{"formula": "Sc4C3", "sg": "I-43d", "case": "Dy substituting for Sc (Dy_Sc), defect formation energy minimized over growth conditions", "xc": "r²SCAN with HSE06 band edges", "ΔHf (EF = E_VBM + Eg/2) [eV]": 0.42}
{"formula": "Ba3(BO3)As", "sg": "P63/mmc", "case": "H interstitial (H_i), defect formation energy minimized over growth conditions", "xc": "r²SCAN with HSE06 band edges", "ΔHf (EF = E_VBM + Eg/2) [eV]": 1.12}